First-principles data

PBEsol gives AgAuRb2Te2 (No. 12) (remark: without LO-TO splitting) a maximum zone-center phonon frequency (no LO-TO splitting) of 225 cm-1.
r²SCAN+rVV10 gives Br2Se2 (No. 14) a ΔE_hull of 10 meV/atom, an atomization energy per atom of 2.18 eV atom⁻¹ and a crystal density of 4.18 g/cm3.
r2SCAN predicts that C3Si7 (I-4m2) has a lowest zone-center optical phonon frequency (negative if imaginary) of -638.0 cm-1.
HSE06+D3(BJ) gives CdHgS8Sb4 (No. 12) an average electron effective mass of 0.29 m0.
r²SCAN+rVV10 gives InK4S8Y3 (No. 166) an average electron effective mass of 0.35 m0.
Experimentally, LiCl(H2O) (tetragonal) has a density of 1.78 g/cm³. r2SCAN gives LiCl·H2O (No. 63) a modulus of rigidity of 16.6 GPa, a Young's modulus E of 42.1 GPa, a Poisson's ratio (μ) of 0.27, a crystal density of 1.81 g/cm3, a bulk modulus of elasticity of 29.7 GPa and an elastic anisotropy index Aᵁ of 0.19.
As measured, O6P4 (P21/m) has a cohesive energy of 4393.7 kJ/mol (enthalpy of atomisation at 298.15 K) and a density of 2.136 g/cm³ (monoclinic, 293 K). r²SCAN+rVV10 predicts that O6P4 (No. 11) has a ΔE_hull of 191 meV/atom, an atomization energy per atom of 4.75 eV atom⁻¹ and a crystal density of 2.46 g/cm3.
r2SCAN predicts that CaHgO2 (No. 166) has a hole effective mass in the ab plane of 2.4 m0 and a m_h* along c of 0.91 m0.
r2SCAN predicts that CuScZn3 (No. 11) has a spectral reflectance R(λ) at 450 nm of 46 %, a spectral reflectance R(λ) at 550 nm of 54 %, a spectral reflectance R(λ) at 633 nm of 61 % and a spectral reflectance R(λ) at 650 nm of 63 %.
r2SCAN gives LaYIn4 (F-43m) an unscreened Drude ħω_p of 3.35 eV, a lowest bulk plasmon energy of 11.94 eV, a plasmonic quality factor −ε_1/ε_2 at 633 nm of 0.07, a solar absorptance α_s (opaque) of 39 %, a visible light transmittance of a 10 nm film of 19 % and an average interband ε₂ between 800 and 2500 nm of 41.
r²SCAN+U gives AcWO4 (C2/c) a zz component of the Ac electric-field-gradient tensor in its principal axis system of 27.9 ×10²¹ V/m², an electric field gradient asymmetry η at the actinium nucleus of 0.88, a zz component of the W electric-field-gradient tensor in its principal axis system of 9.72 ×10²¹ V/m² and an electric field gradient asymmetry η at the tungsten nucleus of 0.65.
r2SCAN gives Cd2O6PoRb2 (No. 12) a first-neighbor distance r(Po–O) of 2.07 Å, a first-neighbor distance r(Cd–O) of 2.32 Å and a first-neighbor distance r(Rb–O) of 2.85 Å.
r2SCAN predicts that C2InSY4 (No. 187) has an imaginary part of the interband dielectric function at 3 eV of 5.3 and an imaginary part of the interband dielectric function at 5 eV of 6.7.
r2SCAN gives BCuF5 (No. 15) a m_e* (17° from [001]) of 11 m0, an electron m* (∥ b) of 19 m0 and a m_n* at 17° to the bc-plane normal of 34 m0.
r2SCAN predicts that CuSb(PO4)2 (P21/m) has a bulk modulus divided by modulus of rigidity of 1.23, a speed of sound (longitudinal) of 4.46 km s⁻¹, a transverse elastic wave velocity v_t of 2.78 km s⁻¹, an average acoustic velocity of 3.07 km s⁻¹, a Debye temperature (Θ_D) of 395 K and a κ_L,min of 1.0 W m-1 K-1.
r2SCAN predicts that Ti4P3 (I-43d) has a second-order elastic constant C11 of 322 GPa, a second-order elastic constant C12 of 76.3 GPa and a second-order elastic constant C44 of 62.8 GPa.